Calculations on Ni$_{3}$PdCd$_{2}$Ga$_{2}$ [P4/mmm] with DFT-PBEsol yield a shear modulus of 50 GPa and a Young's modulus of 135 GPa. Calculations on MgW$_{2}$MoN$_{6}$ [P6$_{3}$/mmc] with DFT-r2SCAN yield a shear modulus of 222 GPa and a Young's modulus of 541 GPa. Calculations on B2 RuGa with DFT-r2SCAN yield a shear modulus of 103 GPa, a Young's modulus of 269 GPa, a Poisson ratio of 0.30, a density of 10.5 g/cm³, a hydrostatic bulk modulus of 227 GPa and a universal anisotropy index of 0.26. Calculations on Y$_{3}$Zn$_{4}$Si$_{2}$ [C2/m] with DFT-r2SCAN yield a shear modulus of 54.9 GPa, a Young's modulus of 135 GPa, a Poisson ratio of 0.23, a density of 5.51 g/cm³, a hydrostatic bulk modulus of 80.3 GPa and a universal anisotropy index of 0.82. Calculations on Gd$_{2}$AlGe$_{2}$ [C2/c] with DFT-r2SCAN yield a shear modulus of 54.2 GPa, a Young's modulus of 133 GPa, a Poisson ratio of 0.23, a density of 7.46 g/cm³, a hydrostatic bulk modulus of 81.4 GPa and a universal anisotropy index of 0.15. Calculations on Ba$_{2}$Mg$_{2}$Zn$_{3}$ [C2/m] with DFT-r2SCAN yield a shear modulus of 15.2 GPa, a Young's modulus of 38.4 GPa, a Poisson ratio of 0.26, a density of 4.67 g/cm³, a hydrostatic bulk modulus of 26.0 GPa and a universal anisotropy index of 1.1. With r2SCAN+U, we obtain for MnAl$_{3}$Cr$_{4}$O$_{12}$ [P$\bar{1}$] a shear modulus of 113 GPa and a Young's modulus of 293 GPa. Calculations on NaSnSb [P6$_{3}$mc] with r2SCAN+rVV10 yield a shear modulus of 16.3 GPa, a Young's modulus of 40.6 GPa, a Poisson ratio of 0.25, a density of 4.68 g/cm³, a hydrostatic bulk modulus of 25.3 GPa and a universal anisotropy index of 0.65. With r2SCAN+rVV10, we obtain for BiScS$_{2}$ [C2/c] a shear modulus of 20.0 GPa, a Young's modulus of 54.7 GPa, a Poisson ratio of 0.37, a density of 5.41 g/cm³, a hydrostatic bulk modulus of 64.8 GPa and a universal anisotropy index of 7.2. With DFT-r2SCAN, we obtain for Y$_{2}$Au$_{3}$Ga$_{2}$ [C2/m] a shear modulus of 40.1 GPa, a Young's modulus of 107 GPa, a Poisson ratio of 0.33, a density of 10.8 g/cm³, a hydrostatic bulk modulus of 100 GPa and a universal anisotropy index of 1.3. Calculations on orthorhombic lithium hexafluoroaluminate with DFT-r2SCAN yield a shear modulus of 39 GPa and a Young's modulus of 97 GPa. With DFT-r2SCAN, we obtain for Ag$_{3}$Ge$_{5}$P$_{6}$ [I$\bar{4}$3m] a shear modulus of 41 GPa and a Young's modulus of 103 GPa. Calculations on NiPtBi [P$\bar{3}$m1] with r2SCAN+rVV10 yield a shear modulus of 28.1 GPa, a Young's modulus of 74.0 GPa, a Poisson ratio of 0.32, a density of 13.1 g/cm³, a hydrostatic bulk modulus of 63.5 GPa and a universal anisotropy index of 1.5. With DFT-r2SCAN, we obtain for Ba$_{2}$Ga$_{3}$Ge [Pmm2] a shear modulus of 36.6 GPa, a Young's modulus of 86.4 GPa, a Poisson ratio of 0.18, a density of 5.44 g/cm³, a hydrostatic bulk modulus of 44.7 GPa and a universal anisotropy index of 0.11. With DFT-r2SCAN, we obtain for GeSiS$_{4}$ [I$\bar{4}$] a shear modulus of 18.8 GPa, a Young's modulus of 45.8 GPa, a Poisson ratio of 0.22, a density of 2.72 g/cm³, a hydrostatic bulk modulus of 25.1 GPa and a universal anisotropy index of 2.5. Calculations on PaOICl [R3m] with r2SCAN+rVV10 yield a shear modulus of 21.8 GPa, a Young's modulus of 56.7 GPa, a Poisson ratio of 0.30, a density of 7.01 g/cm³, a hydrostatic bulk modulus of 30.8 GPa and a universal anisotropy index of 5.5. Calculations on Mn$_{5}$OF$_{11}$ [P1] with r2SCAN+U yield a shear modulus of 22.2 GPa, a Young's modulus of 53.7 GPa, a Poisson ratio of 0.21, a density of 3.65 g/cm³, a hydrostatic bulk modulus of 28.3 GPa and a universal anisotropy index of 1.1. With DFT-r2SCAN, we obtain for Tb$_{2}$SeS [R3m] a shear modulus of 54 GPa and a Young's modulus of 136 GPa. Calculations on TiPdCuGa [F$\bar{4}$3m] with DFT-r2SCAN yield a shear modulus of 31.1 GPa, a Young's modulus of 87.7 GPa, a Poisson ratio of 0.41, a density of 8.43 g/cm³, a hydrostatic bulk modulus of 163 GPa and a universal anisotropy index of 28. With DFT-r2SCAN, we obtain for Sr$_{2}$MgH$_{6}$ [P$\bar{3}$m1] a shear modulus of 39.4 GPa, a Young's modulus of 92.3 GPa, a Poisson ratio of 0.17, a density of 3.15 g/cm³, a hydrostatic bulk modulus of 46.8 GPa and a universal anisotropy index of 0.19. With DFT-r2SCAN, we obtain for EuZnGe [P6$_{3}$/mmc] a shear modulus of 44.4 GPa, a Young's modulus of 105 GPa, a Poisson ratio of 0.19, a density of 7.06 g/cm³, a hydrostatic bulk modulus of 52.9 GPa and a universal anisotropy index of 0.56. Calculations on Ti$_{6}$N [P$\bar{3}$1c] with DFT-r2SCAN yield a shear modulus of 59 GPa and a Young's modulus of 154 GPa. Calculations on NiRhSe4 [P2/m] with r2SCAN+rVV10 yield a shear modulus of 25.8 GPa, a Young's modulus of 68.6 GPa, a Poisson ratio of 0.33, a density of 7.06 g/cm³, a hydrostatic bulk modulus of 59.6 GPa and a universal anisotropy index of 2.1. Calculations on Ca2Au2Al3 [C2/m] with DFT-r2SCAN yield a shear modulus of 36.7 GPa, a Young's modulus of 93.2 GPa, a Poisson ratio of 0.27, a density of 6.29 g/cm³, a hydrostatic bulk modulus of 61.6 GPa and a universal anisotropy index of 1.0. With DFT-r2SCAN, we obtain for SrCu$_{3}$S$_{3}$ [P6$_{3}$/m] a shear modulus of 11.6 GPa, a Young's modulus of 32.1 GPa, a Poisson ratio of 0.38, a density of 4.21 g/cm³, a hydrostatic bulk modulus of 37.0 GPa and a universal anisotropy index of 12. Calculations on CaAg$_{4}$In [F$\bar{4}$3m] with DFT-r2SCAN yield a shear modulus of 27.1 GPa, a Young's modulus of 72.6 GPa, a Poisson ratio of 0.34, a density of 7.95 g/cm³, a hydrostatic bulk modulus of 75.5 GPa and a universal anisotropy index of 0.35. Calculations on SrPdGe2Si [I4mm] with DFT-r2SCAN yield a shear modulus of 35.8 GPa, a Young's modulus of 94.2 GPa, a Poisson ratio of 0.32, a density of 6.13 g/cm³, a hydrostatic bulk modulus of 85.2 GPa and a universal anisotropy index of 0.28. Calculations on calcium thiocyanate (Ca(SCN)$_{2}$) [C2/c] with DFT-r2SCAN yield a shear modulus of 18.9 GPa, a Young's modulus of 47.5 GPa, a Poisson ratio of 0.26, a density of 2.14 g/cm³, a hydrostatic bulk modulus of 30.0 GPa and a universal anisotropy index of 1.4. Calculations on AgAsSeS [Pm] with DFT-r2SCAN yield a shear modulus of 14.5 GPa, a Young's modulus of 38.8 GPa, a Poisson ratio of 0.34, a density of 5.48 g/cm³, a hydrostatic bulk modulus of 37.6 GPa and a universal anisotropy index of 1.0. With r2SCAN+rVV10, we obtain for AuF$_{4}$ [Fdd2] a shear modulus of 12 GPa and a Young's modulus of 33 GPa. Calculations on Mg$_{4}$OF$_{6}$ [P4$_{2}$/nmc] with DFT-r2SCAN yield a shear modulus of 60 GPa and a Young's modulus of 153 GPa. Calculations on BaGaGe2As3 [Pnma] with r2SCAN+rVV10 yield a shear modulus of 33 GPa and a Young's modulus of 79 GPa.